DFT results

HSE06 run on PdRb3O2 in P41212, No. 92 finished: calculated smallest direct gap = 1.79 eV
HSE06 run on VPS4 in C2/m, No. 12 finished: calculated smallest direct gap = 1.94 eV
HSE06 run on CsAlVO(PO4)2·H2O in P21/c, No. 14 finished: calculated smallest direct gap = 4.36 eV
HSE06 run on WOCl4 in I4, No. 79 finished: calculated smallest direct gap = 2.99 eV
r²SCAN+rVV10 run on In2BaP2 in P63/mmc, No. 194 finished: calculated smallest direct gap = 0.56 eV
HSE06 run on Ca2H3I in P-3m1, No. 164 finished: calculated smallest direct gap = 3.17 eV, calculated band gap including spin-orbit coupling = 2.37 eV, calculated lowest direct bandgap including spin-orbit interaction = 3.17 eV
HSE06 run on NiMgLi2F6 in R3, No. 146 finished: calculated smallest direct gap = 6.59 eV
HSE06 run on Pa2Mn2Li8O11 in P1, No. 1 finished: calculated smallest direct gap = 2.95 eV, calculated band gap including spin-orbit coupling = 2.71 eV
HSE06 run on RuCuSrO5 in C2/c, No. 15 finished: calculated smallest direct gap = 0.69 eV
HSE06 run on SmLiSe2 in R-3m, No. 166 (remark: 4f levels left out) finished: calculated smallest direct gap = 3.30 eV
HSE06 run on Nb2NiO6 in C2/m, No. 12 finished: calculated smallest direct gap = 3.35 eV; vs experiment: Nb2NiO6 (columbite-type orthorhombic, Pbcn): band gap 2.2 eV
HSE06 run on AlNiTlF6 in P312, No. 149 finished: calculated smallest direct gap = 6.01 eV, calculated band gap including spin-orbit coupling = 5.77 eV